Computed values

HSE06 with spin–orbit coupling predicts that electrons in PbTi2O6 (space group C2/m) has a maximum S²σ/τ at 300 K of 7.0 ×10¹⁰ W/(m K² s), a maximum S²σ/τ at 600 K of 20 ×10¹⁰ W/(m K² s) and a maximum S²σ/τ at 900 K of 34 ×10¹⁰ W/(m K² s). HSE06 with spin–orbit coupling predicts that holes in C$_8$H$_8$BF$_2$LiN$_2$O$_4$ (space group P2$_1$/m) (remark: The holes are so heavy that they may hop rather than move in bands, which the calculation assumes) has a maximum S²σ/τ at 300 K of 2.6 ×10¹⁰ W/(m K² s), a maximum S²σ/τ at 600 K of 1.6 ×10¹⁰ W/(m K² s) and a maximum S²σ/τ at 900 K of 1.2 ×10¹⁰ W/(m K² s). r2SCAN with spin–orbit coupling predicts that electrons in C$_2$LaRh (space group P4$_1$) (remark: The undoped crystal's own electrons and holes change the coefficient by 10 μV/K or more up to 10²⁰ per cm³ at 300 K, up to 10²¹ at 600 K and up to 10²¹ at 900 K, and the second set's often at heavier doping and lower temperature too. Those values, of which some even have their sign reversed, hang on the gap, and on giving electrons and holes the same relaxation time. r2SCAN can close a real gap. HSE06 gives these bands a gap of 0.19 eV) has a (S²σ/τ)_max at T = 300 K subject to abs(S) ≥ 100 μV/K of 7.0 ×10¹⁰ W/(m K² s). HSE06 with spin–orbit coupling predicts that electrons in Ag3Sn2Ge3P6 (space group I-43m) has a maximum S²σ/τ at 300 K of 10 ×10¹⁰ W/(m K² s), a maximum S²σ/τ at 600 K of 26 ×10¹⁰ W/(m K² s) and a maximum S²σ/τ at 900 K of 45 ×10¹⁰ W/(m K² s). r2SCAN with spin–orbit coupling predicts that holes in LT-GePtTi (remark: The undoped crystal's own electrons and holes change the coefficient by 10 μV/K or more up to 10¹⁹ per cm³ at 900 K, and the second set's often at heavier doping and lower temperature too. Those values hang on the gap, and on giving electrons and holes the same relaxation time) has a maximum S²σ/τ at 300 K of 10 ×10¹⁰ W/(m K² s), a maximum S²σ/τ at 600 K of 29 ×10¹⁰ W/(m K² s) and a maximum S²σ/τ at 900 K of 54 ×10¹⁰ W/(m K² s). r2SCAN with spin–orbit coupling predicts that holes in Ag$_2$Ga$_2$Se$_3$Te (space group C2) (remark: The undoped crystal's own electrons and holes change the coefficient by 10 μV/K or more up to 10¹⁸ per cm³ at 900 K, and the second set's often at heavier doping and lower temperature too. Those values hang on the gap, and on giving electrons and holes the same relaxation time. r2SCAN usually makes a gap too narrow. HSE06 gives these bands a gap of 1.29 eV) has a maximum S²σ/τ at 300 K of 8.4 ×10¹⁰ W/(m K² s), a maximum S²σ/τ at 600 K of 23 ×10¹⁰ W/(m K² s) and a maximum S²σ/τ at 900 K of 35 ×10¹⁰ W/(m K² s). HSE06 with spin–orbit coupling gives holes in Cu3VTeS3 (space group R3m) a maximum S²σ/τ at 300 K of 6.0 ×10¹⁰ W/(m K² s), a maximum S²σ/τ at 600 K of 20 ×10¹⁰ W/(m K² s) and a maximum S²σ/τ at 900 K of 36 ×10¹⁰ W/(m K² s). r2SCAN with spin–orbit coupling predicts that holes in full-Heusler Ru$_2$SiTi (remark: The undoped crystal's own electrons and holes change the coefficient by 10 μV/K or more up to 10¹⁹ per cm³ at 300 K, up to 10¹⁹ at 600 K and up to 10²⁰ at 900 K, and the second set's often at heavier doping and lower temperature too. Those values hang on the gap, and on giving electrons and holes the same relaxation time. HSE06 gives these bands a gap of 0.71 eV) has a maximum S²σ/τ at 300 K of 5.5 ×10¹⁰ W/(m K² s), a maximum S²σ/τ at 600 K of 16 ×10¹⁰ W/(m K² s) and a maximum S²σ/τ at 900 K of 28 ×10¹⁰ W/(m K² s). HSE06 with spin–orbit coupling gives holes in β-BaCu$_4$S$_3$ a maximum S²σ/τ at 300 K of 5.1 ×10¹⁰ W/(m K² s), a maximum S²σ/τ at 600 K of 13 ×10¹⁰ W/(m K² s) and a maximum S²σ/τ at 900 K of 23 ×10¹⁰ W/(m K² s). r2SCAN with spin–orbit coupling gives electrons in Ag$_2$Ga$_2$SSe$_3$ (space group C2) a maximum S²σ/τ at 300 K of 1.4 ×10¹⁰ W/(m K² s), a maximum S²σ/τ at 600 K of 3.8 ×10¹⁰ W/(m K² s) and a maximum S²σ/τ at 900 K of 6.8 ×10¹⁰ W/(m K² s). HSE06 with spin–orbit coupling predicts that electrons in HfN$_2$Zn (space group I$\bar{4}$2d) has a maximum S²σ/τ at 300 K of 3.2 ×10¹⁰ W/(m K² s), a maximum S²σ/τ at 600 K of 11 ×10¹⁰ W/(m K² s) and a maximum S²σ/τ at 900 K of 22 ×10¹⁰ W/(m K² s). r2SCAN with spin–orbit coupling gives holes in baylissite (K$_2$Mg(CO$_3$)$_2$·4H$_2$O) (remark: The holes are so heavy that they may hop rather than move in bands, which the calculation assumes) a maximum S²σ/τ at 300 K of 3.6 ×10¹⁰ W/(m K² s), a maximum S²σ/τ at 600 K of 2.6 ×10¹⁰ W/(m K² s) and a maximum S²σ/τ at 900 K of 1.9 ×10¹⁰ W/(m K² s).